First-principles data

CrW6Mo2 (No. 71)
functional: DFT-PBEsol
conventional cell volume: 272.7 Å³
number of atoms in the cell: 18

Y2AsTe (No. 166)
functional: PET-OMat-S (machine-learned potential)
conventional cell volume (hexagonal axes): 324.3 Å³
number of atoms in the cell: 12

Sn2YIF6 (No. 166)
functional: DFT-HSE06
conventional cell volume (hexagonal axes): 725.1 Å³
number of formula units Z: 3

α-Zn2SiO4
functional: r²SCAN+rVV10
conventional cell volume (hexagonal axes, Z = 18): 1551 Å³